GaMnMg14 in P-6m2
functional: PBEsol+DMFT
largest lasting moment of a d shell in the paramagnet: 3.503 μB
largest instantaneous moment of a d shell: 3.599 μB

CrInCuS4 in Imma, neutral point defect Cu_Cr, 28-atom cell
functional: PBEsol+DMFT
largest lasting moment of a d shell in the paramagnet: 2.967 μB
largest instantaneous moment of a d shell: 3.228 μB

Ga2CrS4 in P-3m1, +1.5% biaxial strain in the (0001) plane
functional: PBEsol+DMFT
largest lasting moment of a d shell in the paramagnet: 3.893 μB
largest instantaneous moment of a d shell: 4.015 μB

Ga2MnMg6, thin (10-10)-oriented layer, about 14 Å thick (on the ordered crystal's own axes), with Sn for the outermost Ga
functional: PBEsol+DMFT
largest lasting moment of a d shell in the paramagnet: 3.236 μB
largest instantaneous moment of a d shell: 3.392 μB

PtCuF6 in P-31c
functional: PBEsol+DMFT
largest lasting moment of a d shell in the paramagnet: 0.950 μB
largest instantaneous moment of a d shell: 0.984 μB

Ni2Ru3 in R-3m
functional: PBEsol+DMFT
largest lasting moment of a d shell in the paramagnet: 0.257 μB
largest instantaneous moment of a d shell: 1.593 μB
mass enhancement of the quasiparticles: 1.645

ZrCo2Sb2 in P-3m1
functional: PBEsol+DMFT
largest lasting moment of a d shell in the paramagnet: 0.200 μB
largest instantaneous moment of a d shell: 1.393 μB
mass enhancement of the quasiparticles: 1.349

Mn4C in Pm-3m
functional: PBEsol+DMFT
largest lasting moment of a d shell in the paramagnet: 3.832 μB
largest instantaneous moment of a d shell: 3.939 μB